compound, theory, remark, result
Fm-3m Na2Se(110) on P21/m TiS3(001), r2SCAN+rVV10 with HSE06 band edges, -, valence offset (film less substrate) 0.00418 eV; conduction offset (film less substrate) 1.86 eV
Mg₄Ta₂O₉(0001)/Bi₂GeTe₄(0001) heterointerface, r2SCAN+rVV10 with HSE06 band edges, -, valence offset (film less substrate) -0.73 eV
"ZnSnSb₂(100)/CdSnAs₂(100) heterointerface, fit 3", HSE, not checked against measurements, valence offset (film less substrate) 0.58 eV; conduction offset (film less substrate) 0.75 eV
ZnGeAs₂(110)/AlAs(110) heterointerface, HSE, not checked against measurements, valence offset (film less substrate) 0.61 eV; conduction offset (film less substrate) -0.32 eV
BeO(101̄0)/Bi₂O₂Se(112) heterointerface, r2SCAN+rVV10 with HSE06 band edges, -, valence offset (film less substrate) -2.96 eV; conduction offset (film less substrate) 5.69 eV
Fm-3m LaN(100) on Fm-3m SrO(100), r2SCAN+rVV10 with HSE06 band edges, -, valence offset (film less substrate) 2.76 eV; conduction offset (film less substrate) -1.37 eV
Pmc21 InGaN2(100) [wurtzite (11-20)] on I-42d CuGaS2(101), r2SCAN+rVV10 with HSE06 band edges, -, valence offset (film less substrate) 0.129 eV; conduction offset (film less substrate) -0.460 eV
GaP(110)/HfSe₃(001) heterointerface, r2SCAN+rVV10 with HSE06 band edges, -, valence offset (film less substrate) 0.58 eV; conduction offset (film less substrate) 1.96 eV
SrS₂(001)/cubic GaN(100) heterointerface, r2SCAN+rVV10 with HSE06 band edges, -, valence offset (film less substrate) 1.11 eV; conduction offset (film less substrate) 0.49 eV
ZrS₂(0001)/CaF₂(111) heterointerface, r2SCAN+rVV10 with HSE06 band edges, -, valence offset (film less substrate) 2.52 eV; conduction offset (film less substrate) -5.30 eV
cubic ZnS(110)/Sb₂S₃(100) heterointerface, r2SCAN+rVV10 with HSE06 band edges, -, valence offset (film less substrate) -0.294 eV; conduction offset (film less substrate) 1.33 eV
NaCl(110)/Au₂O₃(110) heterointerface, r2SCAN+rVV10 with HSE06 band edges, -, valence offset (film less substrate) -1.48 eV; conduction offset (film less substrate) 2.70 eV
P63/mmc YCuO2(10-10) on I4/mmm Ba2HfS4(001), r2SCAN+rVV10 with HSE06 band edges, -, valence offset (film less substrate) -0.443 eV; conduction offset (film less substrate) 1.86 eV
Immm RbO(011) on I4/mmm Li2CN2(100), r2SCAN+rVV10 with HSE06 band edges, -, valence offset (film less substrate) 2.23 eV; conduction offset (film less substrate) 0.81 eV
P3121 Te(10-10) on Pnma GeSe(100), r2SCAN+rVV10 with HSE06 band edges, -, valence offset (film less substrate) 0.34 eV; conduction offset (film less substrate) -0.58 eV
Cu₂ZnSiS₄(010)/PbS(111) heterointerface, r2SCAN+rVV10 with HSE06 band edges, -, valence offset (film less substrate) -1.66 eV
"AlAs(111)A/cubic CdS(111)B heterointerface, fit 3", r2SCAN+rVV10 with dielectric-dependent hybrid r2SCAN band edges, not checked against measurements, valence offset (film less substrate) 0.90 eV; conduction offset (film less substrate) 0.53 eV
LiTa₃O₈(010)/Sr₄As₂O(001) heterointerface, r2SCAN+rVV10 with HSE06 band edges, -, valence offset (film less substrate) -3.62 eV; conduction offset (film less substrate) -0.463 eV
Fd-3m La2Hf2O7(110) on Pnma NdGaO3(100), r2SCAN+rVV10 with HSE06 band edges, 4f levels left out, valence offset (film less substrate) 0.413 eV; conduction offset (film less substrate) 0.642 eV
"I-42d AgGaSe2(103) on I-42d AgInS2(103), fit 4", HSE, not checked against measurements, valence offset (film less substrate) 0.35 eV; conduction offset (film less substrate) 0.29 eV
"LaCrO₃(001)/rhombohedral BaTiO₃(112̄0) heterointerface, fit 2", r2SCAN+rVV10 with HSE06 band edges, -, valence offset (film less substrate) 0.969 eV; conduction offset (film less substrate) 1.71 eV
R-3c Cr2O3(01-12) on P63mc GaN(11-20), r2SCAN+rVV10 with HSE06 band edges, -, valence offset (film less substrate) -0.510 eV; conduction offset (film less substrate) 0.835 eV
Cmc21 Mg2PN3(100) on P21212 As2SO6(001), r2SCAN+rVV10 with HSE06 band edges, -, valence offset (film less substrate) 1.37 eV; conduction offset (film less substrate) 0.803 eV
NaF(100)/PbS(100) heterointerface, r2SCAN+rVV10 with HSE06 band edges, -, valence offset (film less substrate) -4.37 eV